Computed values

| formula | method | remark | overall thermal conductivity λ at 300 K [W/(m K)] | electronic thermal conductivity at 300 K [W/(m K)] | κ_L(300 K) [W/(m K)] |
|---|---|---|---|---|---|
| Si₁₇Ti₉W₆₁Zr₁₃ metallic glass | r2SCAN | a learned potential made the glass; this method failed its lab check | 4.62 | 4.16 | 0.46 |